DFT results

Formula & Symmetry & Theory & Remark & ΔH_mix relative to PbS (Fm-3m) and CdS (Fm-3m) [meV atom⁻¹] \\
\hline
PbCdS₂ & #12 & rev-vdW-DF2 & doubtful: the cell and its end members may not have kept one structure & 17.33 \\